Simulation summary

Nb5AlSb2 (I4/mcm, no. 140) by r2SCAN => main component Vzz of the EFG tensor at Al 0.66 ×10²¹ V/m², Al quadrupolar asymmetry parameter ηQ 0.00, Al NQCC (absolute value) 2.35 MHz, Al NQR frequency ν_NQR (highest line) 0.705 MHz, main component Vzz of the EFG tensor at Sb 14.7 ×10²¹ V/m², Sb quadrupolar asymmetry parameter ηQ 0.38
Rb2SiSe2S (C2/m, no. 12) by r2SCAN+rVV10 => main component Vzz of the EFG tensor at Si -2.86 ×10²¹ V/m², Si quadrupolar asymmetry parameter ηQ 0.79, main component Vzz of the EFG tensor at S -12.4 ×10²¹ V/m², S quadrupolar asymmetry parameter ηQ 0.53, S NQCC (absolute value) 20.8 MHz, S NQR frequency ν_NQR (highest line) 10.9 MHz